Calculated properties

1. BiGaNi$_{2}$Zr$_{2}$ in I$\bar{4}$2d: r2SCAN meta-GGA strongest IR peak position 242 1/cm, absolute infrared intensity of the most intense band 504 km/mol, sum of infrared (IR) band intensities 1789 km/mol, highest polar LO phonon frequency 261 1/cm
2. Ba$_{2}$F$_{2}$O$_{9}$Ti$_{4}$ in C2/m: r2SCAN meta-GGA strongest IR peak position 521 1/cm, absolute infrared intensity of the most intense band 4288 km/mol, sum of infrared (IR) band intensities 25968 km/mol, highest polar LO phonon frequency 910 1/cm
3. KMnSb in P4/nmm: r²SCAN+rVV10 and HSE06 strongest IR peak position 173 1/cm, absolute infrared intensity of the most intense band 214 km/mol, sum of infrared (IR) band intensities 316 km/mol, highest polar LO phonon frequency 202 1/cm
4. AuLa$_{3}$S$_{7}$Si in P6$_{3}$: r2SCAN meta-GGA strongest IR peak position 489 1/cm, absolute infrared intensity of the most intense band 1062 km/mol, sum of infrared (IR) band intensities 5521 km/mol, highest polar LO phonon frequency 554 1/cm